Simulation summary

Formula, Space group, System, Method, Remark, Result, measured
CaMg6ZnO8, P4/mmm, -, r2SCAN meta-GGA, -, average QTAIM atomic volume of Ca 9.6 Å³; average QTAIM atomic volume of Mg 4.7 Å³; average QTAIM atomic volume of Zn 9.0 Å³; average QTAIM atomic volume of O 14.2 Å³, -
Sc2AsS, R-3m, -, r2SCAN meta-GGA, -, 3d-projected local density of states at the Fermi level per eV per scandium atom 0.64; 4s-projected local density of states at the Fermi level per eV per arsenic atom 0.003; 4p-projected local density of states at the Fermi level per eV per arsenic atom 0.074; 3p-projected local density of states at the Fermi level per eV per sulfur atom 0.057, -
Co₃B, "Cmcm, #63", -, r2SCAN meta-GGA, -, saturation magnetization 1.36 T; spin polarization at the Fermi level -60 %, "Co3B (Fe3C type, Pnma): saturation moment per atom 0.833 μB"
Al₃PSb₂, "P3m1, #156", fixed Ga₃PSb₂ cell, DFT (PBEsol), without LO-TO splitting, highest phonon wavenumber at q = 0 (without LO–TO splitting) 426 cm^-1, -
Ga₂MnBaGe, "P4/mmm, #123", -, r2SCAN meta-GGA, -, log-log slope of magnetic moment versus volume 1.75; bulk modulus −V(∂P/∂V) 52.9 GPa, -
C13H12N2O5, P-1, -, r²SCAN+rVV10, -, E above hull 333 meV atom⁻¹; E_coh 4.97 eV/atom; mass per unit volume 1.58 g cm⁻³, -
V₃TiO₈, "P1, #1", "Fe_V center (site 1 of 3), 1-in-9 replacement", r2SCAN meta-GGA, -, lattice parameter along the a axis 3.665 Å; b-axis lattice constant 6.332 Å; unit cell dimension c 6.491 Å; average distance from the impurity site to the 6 nearest atoms 2.004 Å; change in cell volume per atom 0.651 %, -
CrMnAl2, P4mm, -, r2SCAN meta-GGA, -, Vzz(Cr) -1.15 ×10²¹ V/m²; EFG asymmetry parameter η at the Cr site 0.00; Cr quadrupolar coupling magnitude 4.17 MHz; maximum chromium nuclear quadrupole resonance (NQR) frequency 2.08 MHz; Vzz(Mn) 0.34 ×10²¹ V/m²; EFG asymmetry parameter η at the Mn site 0.00, -
In₃AgPt₂Y₂La, "Amm2, #38", -, r2SCAN meta-GGA, -, C44 41.5 GPa; C55 56.8 GPa; C66 46.1 GPa, -
SnHfSr₂O₆, "P4/mmm, #123", -, SevenNet-0 (machine-learned potential), -, formation energy -2.82 eV/atom, -
wurtzite-derived Zn₂SbN₃, -, "V_Zn× center, Zn-rich limit", r2SCAN meta-GGA, -, defect formation enthalpy ΔHf 3.28 eV, -
AlCdAsTe, "R3m, #160", -, r²SCAN+rVV10, -, mass per unit volume 5.09 g cm⁻³; energy above the convex hull of competing phases 114 meV atom⁻¹; E_coh 3.11 eV/atom, -
Al₂EuCeO₆, "Imm2, #44", -, r2SCAN meta-GGA, -, number of 5d electrons per cerium atom in filled states 1.3; Ce 5d-band center vs. EF (occupied states) -4.62 eV; number of 4f electrons per cerium atom in filled states 0.9; number of 5d electrons per europium atom in filled states 1.0; Eu 5d-band center vs. EF (occupied states) -4.42 eV, -
SbI₂Cl, "Imm2, #44", -, r²SCAN+rVV10 shifted to the HSE06 gap, -, theoretical absorption edge offset above Eg 0.26 eV; direct-transition absorption onset at α = 10 × 10⁴ cm⁻¹ 2.64 eV; α at 589 nm (direct transitions only) 0.00 per μm; maximum theoretical PV efficiency for a 0.5-micrometer-thick absorber (direct absorption only) 10.3 %, -
Cd2MgS3, P63mc, -, DFT (PBEsol), -, minimum optical phonon frequency ω_min at the Γ point (imaginary modes negative) 26.68 cm^-1, -
Y₃CeTl₄Se₈, "R-3m, #166", -, r²SCAN+rVV10, -, local magnetic moment on Ce 1.01 μ_B, -
U₃Cs₂S₈, "C2/m, #12", -, r²SCAN+rVV10, -, normalized first moment of the occupied S 3p projected density of states about the VBM -2.61 eV, -
SbTeBr, "P3m1, #156", -, r²SCAN+D3(BJ), -, V/N 33.2 Å³/atom, -
Y₄SbSe₂, "Cmcm, #63", -, r²SCAN+rVV10, -, average QTAIM atomic volume of Y 19.4 Å³; average QTAIM atomic volume of Sb 44.3 Å³; average QTAIM atomic volume of Se 31.6 Å³, -
In₃ZnPd₃Rh, "P4/nmm, #129", -, r2SCAN meta-GGA, -, magnetic moment per atom 0.00 Bohr magnetons per atom, -
Cs₃Sn₂S₂O₈Cl₃, "C2/m, #12", -, r²SCAN shifted to the HSE06 gap, -, n∞ 1.72; ε∞ 2.97; refractive index at a wavelength of 589 nm 1.76; long-wavelength refractive-index anisotropy 0.037; Δn at 589 nm 0.050; Abbe number Vd 27, -
cubic HfW₂ (111) on hexagonal K₃Sb (0001), -, -, r²SCAN+rVV10, -, closest atomic contact across the interface 2.83 Å; interface dipole 3.88 eV, -
Al₂MnSe₃S(001), "P1, #1", "half a plane of Al termination above 2 Se, from the bulk band edges", HSE06 hybrid DFT, -, CBM depth below vacuum 4.35 eV, -
MoSnMnO₆, "P4₂nm, #102", -, r²SCAN+U, -, Vzz(Mo) -4.34 ×10²¹ V/m²; EFG asymmetry parameter η at the Mo site 0.66; Mo quadrupolar coupling magnitude 2.31 MHz; maximum molybdenum nuclear quadrupole resonance (NQR) frequency 0.647 MHz, -